[r2SCAN] D019 Ti₃Al: mean α_L (100 K) = 3.9 ppm/°C, mean α_L (200 K) = 7.2 ppm/°C, mean α_L (300 K) = 8.3 ppm/°C, mean α_L (400 K) = 8.7 ppm/°C, mean α_L (500 K) = 9.0 ppm/°C, mean α_L (700 K) = 9.3 ppm/°C; vs measured: linear thermal expansion coefficient = 12 10⁻⁶/K (D0_19)
[r2SCAN] Heusler Ni₂ZrIn: mean α_L (1000 K) = 13.2 ppm/°C, mean α_L (1300 K) = 13.3 ppm/°C
[r2SCAN+rVV10] Cd₄TeSe₃ in P4̄3m: mean α_L (100 K) = 0.9 ppm/°C, mean α_L (200 K) = 3.1 ppm/°C, mean α_L (300 K) = 3.7 ppm/°C, mean α_L (400 K) = 3.9 ppm/°C, mean α_L (500 K) = 4.0 ppm/°C, mean α_L (700 K) = 4.0 ppm/°C
[r2SCAN+rVV10] Cu2ZnGeTe4 in I-42m: mean α_L (100 K) = 5.9 ppm/°C, mean α_L (200 K) = 8.8 ppm/°C, mean α_L (300 K) = 9.6 ppm/°C, mean α_L (400 K) = 9.9 ppm/°C, mean α_L (500 K) = 10.0 ppm/°C, mean α_L (700 K) = 10.2 ppm/°C